First-principles data

According to DFT (r2SCAN), TaNiP in P21/m has a reflectivity at 450 nm of 50 %, a reflectivity at 550 nm of 48 %, a reflectivity at 633 nm of 48 % and a reflectivity at 650 nm of 48 %.

At the hybrid DFT (HSE06) level, Zr on Hf's site next to interstitial O in HfO2 in Pca21 shows an E(0/2-) - E_VBM of 2.36 eV and an E_CBM - E(0/2-) of 3.72 eV.

At the r2SCAN+U level, double perovskite Ba2CoMoO6 shows an average on-site force constant of Ba of 112 N/m, an average on-site force constant of Co of 139 N/m, an average on-site force constant of Mo of 534 N/m and an average on-site force constant of O of 173 N/m.

According to r2SCAN+rVV10, AuAl3As2Te2 in P-4m2 has an atomic volume of 26.1 Å3/atom.

According to DFT (r2SCAN), RuPt in P4/mmm has a frequency of the lowest Γ-point optical mode (negative values denote imaginary frequencies) of 157.6 cm-1.

According to hybrid DFT (HSE06), C14H13IN2O3 in P-1 has a computed band gap Eg of 3.10 eV.

According to DFT (r2SCAN), ScPdPt in P63/mmc has a formation energy per atom of -1.06 eV/atom.

At the r2SCAN+U level, NiMn(PO4)2 in R3 shows a NN P–O separation of 1.48 Å, a NN Mn–O separation of 1.82 Å and a NN Ni–O separation of 1.96 Å.

According to DFT (r2SCAN), VPd6Sn in P4/mmm has a compression modulus of 174 GPa.

According to DFT (r2SCAN), Y3Mn2Ge7 in Cmmm has an Y 4d partial density of states at the Fermi level per eV per Y atom of 0.44, a Mn 3d partial density of states at the Fermi level per eV per Mn atom of 0.73, a Ge 4s partial density of states at the Fermi level per eV per Ge atom of 0.052 and a Ge 4p partial density of states at the Fermi level per eV per Ge atom of 0.25.

At the DFT (PBEsol) level, ScZrRh6 in P4/mmm shows an atomic volume of 14.7 Å3/atom.

According to r2SCAN+rVV10, Cs4TlBi3 in Pmm2 has a formation energy per atom of -0.46 eV/atom.

According to DFT (r2SCAN), Mg2IrPt in P4/mmm has an imaginary part of the interband dielectric function at 0.5 eV of 57, an imaginary part of the interband dielectric function at 0.75 eV of 33, an imaginary part of the interband dielectric function at 1 eV of 23, an imaginary part of the interband dielectric function at 1.25 eV of 22, an imaginary part of the interband dielectric function at 1.5 eV of 21 and an imaginary part of the interband dielectric function at 2 eV of 19.

According to DFT (r2SCAN), Cd3ZnSe4 in P-43m has a conduction band edge slope dE_c/dT at 300 K with fixed lattice parameters of -0.12 meV/K, a CBM ZPR (fixed lattice) of -20 meV and a phonon-induced CBM shift at T = 300 K in a fixed cell of -49 meV.

At the r2SCAN+rVV10 shifted to the HSE06 gap level, C14H10N2 in P21/c shows a direct optical absorption onset E_onset at 1 μm⁻¹ of 3.35 eV, a computed absorption onset energy minus bandgap of 0.03 eV, a direct optical absorption onset E_onset at 10 μm⁻¹ of 3.37 eV, an α at 589 nm (direct transitions only) of 0.00 per μm and a photovoltaic efficiency limit of a 0.5 μm film from direct optical transitions of 2.0 %.

According to DFT (PBEsol), ZnPbF6 in P-3 has a calculated density of 6.530 g cm⁻³, a ⟨dNN⟩ of 2.038 Å, a cell parameter a of 5.406 Å, a unit-cell edge length c of 11.65 Å and a mean bond length between the Zn site and its 6 nearest neighbours of 2.068 Å.

According to DFT (r2SCAN), Ta4C2N in R-3m has an average Ta Bader charge of 1.49 e, an average C Bader charge of -2.07 e and an average N Bader charge of -1.84 e.

According to r2SCAN+rVV10, Y4SnTe4 in C2/m (remark: may be too low, without LO-TO splitting) has a phonon cutoff frequency of 193 cm-1.

At the r2SCAN+rVV10 level, cubic NaBr(100) with a β-KBiS2(10-14) overlayer shows an ideal work of separation of 0.487 J/m2, a closest atomic contact across the interface of 2.87 Å and an interface dipole barrier of -0.661 eV.

According to RPBE, the (010) surface of Fe23B6 in Cmmm has a RPBE molecular adsorption energy of N2 of -0.22 eV.

At the r2SCAN+U level, BaCo2(PO4)2 in R-3 (at 300 K) shows an a-axis κph within one 100 nm crystallite of 3.7 W/mK, a single-grain lattice thermal conductivity κl (b axis, 100 nm grain) of 3.7 W/mK and a single-grain lattice thermal conductivity κl (c axis, 100 nm grain) of 1.4 W/mK.

At the HISS level, TiNbSe2Te2 in P3m1 (cell parameters taken from HfNbSe2Te2) shows a computed band gap Eg of 0.00 eV.

At the r2SCAN+rVV10 level, wurtz-stannite Cu2HgSiS4(110) with an orthorhombic ZnGeN2(100) overlayer shows an ideal work of separation of 1.01 J/m2, a closest atomic contact across the interface of 1.98 Å and an interface dipole barrier of -0.133 eV.

At the DFT (r2SCAN) level, Ta2VFe5B2 in P4/mbm shows a stiffness coefficient c11 of 465 GPa, a stiffness coefficient c12 of 142 GPa, a stiffness coefficient c13 of 132 GPa, a stiffness coefficient c33 of 290 GPa, a stiffness coefficient c44 of 174 GPa and a stiffness coefficient c66 of 189 GPa.

According to DFT (r2SCAN), CaY2Mg in P4mm has a magnetization of 0.11 T and a DOS spin polarization at EF of -23 %.

According to hybrid DFT (HSE06), the F(Se) defect in Ag2CdSiSe4 in I-42m has an E_CBM - E(+/0) of 0.02 eV.

According to DFT (r2SCAN), InGa2 in I4/mmm (on the lattice of InSn2) (remark: doubtful) has an electronic DOS in a window of about ±0.2 eV centered on the Fermi energy of 0.551 states/eV per atom and a mean magnitude of the group velocity on the Fermi surface of 8.813 10⁵ m/s.

At the DFT (r2SCAN) level, La2Mg4PtAu in Amm2 shows a volume-specific absorption cross-section σ_abs/V of a small sphere in H₂O (400–700 nm) of 20 μm²/μm³ and a volume-specific absorption cross-section σ_abs/V of a small sphere in H₂O (700–1350 nm) of 5.3 μm²/μm³.

At the DFT (r2SCAN) level, Sc5Pt4Sn in P4/mmm shows an atomic volume of 18.9 Å3/atom.

At the r2SCAN and r2SCAN+rVV10 level, YAlTe3 in Ama2 (remark: signs depend on the cell's orientation) shows a r33 Pockels coefficient of 3.40 pm/V, a r51 Pockels coefficient of -1.23 pm/V, a r23 Pockels coefficient of -1.13 pm/V, a r13 Pockels coefficient of -0.59 pm/V and a r42 Pockels coefficient of -0.46 pm/V.

At the hybrid DFT (HSE06) level, Pb2Cd2S3Se in R-3m shows an atomic volume of 23.9 Å3/atom.

At the DFT (r2SCAN) level, MgZnSn in P63mc shows an electric field gradient Vzz at Mg of 0.47 ×10²¹ V/m², an EFG asymmetry parameter η at the Mg site of 0.00, an unsigned quadrupole coupling constant (QCC) of Mg of 2.28 MHz, a highest nuclear quadrupole resonance frequency of magnesium of 0.684 MHz, an electric field gradient Vzz at Zn of 1.73 ×10²¹ V/m² and an EFG asymmetry parameter η at the Zn site of 0.00.